At the r2SCAN level, MnPt₆Sb in P4/mmm shows an occupation n_3d per Mn atom of 5.4, a Mn 3d-band center vs. E_F (occupied states) of -2.91 eV, an occupation n_5d per Pt atom of 9.0, a Pt 5d-band center vs. E_F (occupied states) of -3.45 eV, an occupation n_5s per Sb atom of 1.7 and a Sb 5s-band center vs. E_F (occupied states) of -10.14 eV.
At the r2SCAN+rVV10 level, CuAgAsP₃ in P1̄ shows a formation energy per atom of -0.07 eV atom⁻¹.